DFT results

Au2 Rh1 Ru1 (I-4m2) by hybrid DFT (HSE06) → formation enthalpy 0.4 eV/atom
Co1 Ni2 S6 (P21/c) by DFT (r2SCAN) → formation enthalpy -0.4 eV/atom
Ag1 Cs5 I4 (I4/mmm) by r2SCAN+D4 → formation enthalpy -1.5 eV/atom
Al1 Na1 O4 Sn1 (I-4) by DFT-PBEsol → formation enthalpy -2.1 eV/atom
B1 Pt2 (Pnnm) by SCAN+rVV10 → formation enthalpy -0.3 eV/atom
In12 Mg7 Sn1 (R-3) by DFT (r2SCAN) → formation enthalpy -0.1 eV/atom
Li1 Na3 Sb2 Se6 (C2/m) by DFT (r2SCAN) → formation enthalpy -0.8 eV/atom
Sr4AuZn3 (Pmm2) by DFT (r2SCAN) → formation enthalpy -0.4 eV/atom
Ag2 Ba1 Se2 Si1 Te2 (C2) by r2SCAN+rVV10 → formation enthalpy -0.8 eV/atom
Cu2 La1 Ni3 (Cmmm) by DFT (r2SCAN) → formation enthalpy -0.2 eV/atom; vs lab value: Cu2 La1 Ni3 (P6/mmm): formation enthalpy = -128.3 kJ/mol (298 K)
C2 Pa1 Y1 (R-3m) by hybrid DFT (HSE06) → formation enthalpy -0.6 eV/atom
Bi1 Se4 Y5 (C2/m) by r2SCAN+rVV10 → formation enthalpy -1.8 eV/atom